{"compound": "Fe4Co3", "space_group": "R-3m", "method": "r²SCAN", "unit cell volume (hexagonal axes, Z = 3) [Å³]": 240.0}
{"compound": "Ca2GaZn2", "space_group": "C2/m", "method": "r²SCAN", "unit cell volume [Å³]": 458.4, "number of atoms in the cell": 20}
{"compound": "NiAs-type MnO", "space_group": "P63/mmc", "method": "PBE", "unit cell volume [Å³]": 43.44, "number of formula units Z": 2}
{"compound": "Ni5Ta", "space_group": "Cmmm", "method": "r²SCAN", "unit cell volume [Å³]": 137.9, "number of formula units Z": 2}
{"compound": "F6Na3Pb", "space_group": "R3", "method": "rev-vdW-DF2", "unit cell volume (hexagonal axes) [Å³]": 455.4, "number of atoms in the cell": 30}
{"compound": "AlCoCu", "space_group": "P3m1", "method": "PET-OMat-S (machine-learned potential)", "unit cell volume (Z = 1) [Å³]": 37.18, "volume per atom [Å³]": 12.39}
{"compound": "ZrBeB", "space_group": "P-6m2", "method": "PBEsol", "unit cell volume [Å³]": 34.44, "number of atoms in the cell": 3}
{"compound": "HfSiTi", "space_group": "I4/mmm", "method": "mBEEF", "unit cell volume (Z = 4) [Å³]": 201.3}
{"compound": "AlNiRhTi", "space_group": "P4mm", "method": "MACE-MPA-0 (machine-learned potential)", "unit cell volume [Å³]": 54.07, "number of formula units Z": 1}
{"compound": "Sr4GeTeI2", "space_group": "P2/m", "method": "optB88-vdW", "unit cell volume (8 atoms) [Å³]": 310.2, "volume per atom [Å³]": 38.77}
{"compound": "As6Ba3Cd5Mg", "space_group": "I-4m2", "method": "HSE06+D3", "unit cell volume (30 atoms) [Å³]": 741.9}
{"compound": "CoO6PtSr2", "space_group": "I4/m", "method": "MACE-MPA-0 (machine-learned potential)", "remark": "doubtful: it relaxed to a cell whose proportions differ from the given one's by over 8%", "unit cell volume (Z = 2) [Å³]": 251.2, "volume per atom [Å³]": 12.56}
{"compound": "CsPdRbSe2", "space_group": "Imm2", "method": "PBEsol", "unit cell volume [Å³]": 300.1, "number of atoms in the cell": 10}
{"compound": "Nb3Pd", "space_group": "Pm-3n", "method": "PBEsol", "unit cell volume [Å³]": 135.0, "number of formula units Z": 2, "volume per atom [Å³]": 16.87}
{"compound": "Cs2NaSbCl6 double perovskite", "space_group": "Fm-3m", "method": "r2SCAN+rVV10", "unit cell volume (40 atoms) [Å³]": 1217, "volume per atom [Å³]": 30.42}
{"compound": "Sr2MgPt7P3", "space_group": "I-4m2", "method": "r²SCAN", "unit cell volume (Z = 2) [Å³]": 454.5, "volume per atom [Å³]": 17.48}